Calculated properties

Within DFT (PBE), PtPd₃Si₄ (Pm) is found to have a unit cell volume (Z = 1) of 121.1 Å³.

Rb₃K₂CuAs₂ (R3̄m) was studied in WC, where its unit cell volume (hexagonal axes) equals 770.5 Å³, its number of atoms in the cell equals 24 and its volume per atom equals 32.10 Å³.

Pb4Te2SSe (Cm) was studied in r2SCAN meta-GGA (remark: doubtful: it relaxed to a cell whose proportions differ from the given one's by over 8%), where its unit cell volume (16 atoms) equals 601.2 Å³ and its volume per atom equals 37.57 Å³.

Within HSE06 hybrid DFT, MgHg₂Be₂S₅ (I4̄m2) is found to have a unit cell volume of 402.3 Å³ and a number of formula units Z of 2.

Ba₂Co₄Ge₅ (Cmcm) was studied in DFT (PBE), where its unit cell volume (Z = 4) equals 809.2 Å³ and its volume per atom equals 18.39 Å³.

Ba5IrAg2 (C2/c) was studied in r2SCAN meta-GGA, where its unit cell volume equals 1324 Å³ and its number of atoms in the cell equals 32.

Within DFT-LDA, rutile SnO₂ (P4₂/mnm) is found to have a unit cell volume of 71.18 Å³ and a number of formula units Z of 2.

Sr2HfO4 (P42/ncm) was studied in PBE0, where its unit cell volume (28 atoms) equals 426.2 Å³.

KAu₂AsO₄ (I4̄2m) was studied in r2SCAN meta-GGA, where its unit cell volume (16 atoms) equals 246.3 Å³ and its volume per atom equals 15.39 Å³.

Within PET-OMAD-S (machine-learned potential), Rb2NaRhCl6 (P-3m1) is found to have a unit cell volume (10 atoms) of 280.1 Å³.

Ag₃PdNi (P2/m) was studied in HSE06 hybrid DFT (remark: doubtful), where its unit cell volume equals 161.0 Å³ and its number of formula units Z equals 2.

Within r2SCAN meta-GGA, ZnAs₄ (P2₁/c) is found to have a unit cell volume (10 atoms) of 219.9 Å³ and a volume per atom of 21.99 Å³.

SnGeF2I2 (R-3m) was studied in rev-vdW-DF2, where its unit cell volume (hexagonal axes) equals 451.7 Å³ and its number of formula units Z equals 3.

Within r2SCAN+rVV10, Li₃TlTiSe₄ (R3m) is found to have a unit cell volume (hexagonal axes, 27 atoms) of 710.1 Å³.

NaLaCr₂O₈ (I4̄m2) was studied in r2SCAN meta-GGA, where its unit cell volume (24 atoms) equals 349.0 Å³ and its volume per atom equals 14.54 Å³.

Within revPBE+D3(BJ), alpha-Li₃Sb is found to have a unit cell volume (8 atoms) of 139.3 Å³.